Compound, Symmetry, System, Method, Remark, Result
tetragonal SrBiSb2, No. 123, -, r²SCAN+rVV10, -, EFG tensor eigenvalue V_zz for Sr -1.59 ×10²¹ V/m²; strontium electric field gradient (EFG) asymmetry parameter 0.00; modulus of the strontium nuclear quadrupole coupling e²Qq/h 11.7 MHz; frequency of the uppermost Sr NQR line 1.95 MHz; EFG tensor eigenvalue V_zz for Bi 39.6 ×10²¹ V/m²; bismuth electric field gradient (EFG) asymmetry parameter 0.00
L12 TmIn3(111) contact to hexagonal Li3P(0001), -, -, r²SCAN+rVV10 with HSE06 band edges, this method failed a lab check: a barrier's change between two metals on one substrate; 4f levels left out, electron barrier height 0.21 eV; hole barrier height 1.08 eV
triclinic C33H34BLiN2O6, No. 1, -, r²SCAN+rVV10, -, distance to the convex hull 174 meV per atom; cohesion energy 5.04 eV/atom; calculated density 1.35 g/cm³
"amorphous Al–N–O (42.9 at.% Al, 14.3 at.% N and 42.9 at.% O)", -, "carbon substitutional on nitrogen, average over sites", HSE06, this method failed its lab check in oxides; a learned potential made the glass, (+2/+1) CTL above the VBM 1.18 eV; (+2/+1) CTL below the CBM 3.39 eV; (+1/0) CTL above the VBM 1.80 eV; (+1/0) CTL below the CBM 2.77 eV; (0/-1) CTL above the VBM 2.14 eV; (0/-1) CTL below the CBM 2.43 eV
monoclinic Cr4OF11, No. 3, -, r²SCAN+U and HSE06, -, ε_s 6.2
orthorhombic Ba2AgAuIn, No. 59, superlattice with a 2 + 2 repeat, PBEsol, -, DOS near E_F (about ±0.4 eV) 0.617 states/eV per atom
trigonal RbNaCdSe2, No. 156, -, r²SCAN+rVV10, -, computed electronic band gap 1.13 eV
hexagonal Gd3Ni8Al, No. 194, -, r2SCAN, -, EFG tensor eigenvalue V_zz for Al -1.63 ×10²¹ V/m²; aluminum electric field gradient (EFG) asymmetry parameter 0.00; modulus of the aluminum nuclear quadrupole coupling e²Qq/h 5.80 MHz; frequency of the uppermost Al NQR line 1.74 MHz
MnPdAs, Pnma, -, r2SCAN, -, mean net atomic charge of Mn from Bader analysis 0.97 e; mean net atomic charge of Pd from Bader analysis -0.35 e; mean net atomic charge of As from Bader analysis -0.62 e
orthorhombic perovskite potassium calcium trifluoride, -, -, r2SCAN, -, average second-order on-site IFC of K atoms 40 N/m; average second-order on-site IFC of Ca atoms 177 N/m; average second-order on-site IFC of F atoms 73 N/m
monoclinic aluminum orthotantalate (AlTaO4), No. 12, "fluorine substitutional on oxygen, 4i Wyckoff site with reduced coordinates (0.14, 0, 0.03)", r²SCAN with HSE06 band edges, -, (+1/0) CTL above the VBM 4.82 eV; (+1/0) CTL below the CBM 0.93 eV
monoclinic lanthanum orthotantalate (LaTaO4), No. 12, with the lattice vectors of LuTaO4, r²SCAN+D3(BJ)-ATM, -, computed electronic band gap 4.24 eV
Fe5Ge3O12, Fdd2, -, r²SCAN+U, -, distance to the convex hull 29 meV per atom; calculated density 5.11 g/cm³
monoclinic BaTe2F10, No. 15, "fluorine-site vacancy, Wyckoff position 8f (0.17, 0.1, 0.46)", HSE06, further charges may be stable, (+1/-1) CTL above the VBM 4.03 eV; (+1/-1) CTL below the CBM 2.53 eV
NbNi7, P-6m2, -, SevenNet-l3i5 (machine-learned potential), -, ΔE_f -0.15 eV/atom
half-Heusler yttrium palladium bismuthide, -, bismuth-site vacancy, r²SCAN with HSE06 band edges, -, (+1/0) CTL above the VBM 0.08 eV; (+1/0) CTL below the CBM 0.22 eV
tetragonal Nb4BSi, No. 124, "vanadium substitutional on niobium, 1 of 16 replaced", HSE06, "doubtful: the cells may differ in a second way, such as a distortion that only some of them made, so their differences needn't come from the stated change", energy of substitution 0.37 eV
monoclinic C6H6CoN8O4, No. 15, -, HSE06, -, computed minimum direct band gap 4.60 eV
NiV2O6, C2/c, at 300 K, r²SCAN+U, -, lattice thermal conductivity κ_L in the a direction 2.8 W/m·K; lattice thermal conductivity κ_l in the b direction 3.0 W/m·K; phonon thermal conductivity parallel to c 4.6 W/m·K
orthorhombic Ti2W10Al3Cu, No. 42, "(001) biaxial strain, ε = +1.5%", HSE06, -, volume per atom 15.5 Å3/atom
monoclinic In2Sn2S5, No. 12, -, HSE06, -, computed electronic band gap 0.61 eV
monoclinic Ba5Ta2O9(O2), No. 15, -, r2SCAN, -, mean net atomic charge of Ba from Bader analysis 1.60 e; mean net atomic charge of Ta from Bader analysis 2.90 e; mean net atomic charge of O from Bader analysis -1.25 e
cubic caesium hexachloromolybdate(IV) (Cs2MoCl6), No. 225, -, r²SCAN+U+rVV10, without LO-TO splitting, maximum zone-center phonon frequency (no LO-TO splitting) 325 1/cm
monoclinic Na2FeRuO6, No. 14, -, HSE06, -, computed energy gap for one spin direction 1.20 eV